DFT results

r2SCAN run on CdIn₂GeAs₄ (102) [I-4, #82] (remark: on the first side of (102), with the saddle 0.19 eV below the gas) finished: barrier to splitting gaseous NH3 in r2SCAN = 0.00 eV
r2SCAN run on SrCu (11-20) [P6₃/mmc, #194] (remark: on (11−20), N next to Sr, H to Cu and Sr) finished: barrier to splitting gaseous NH3 in r2SCAN = 0.13 eV, barrier to splitting adsorbed NH3 in r2SCAN = 0.85 eV, transition-state energy for splitting NH3 in r2SCAN = 0.13 eV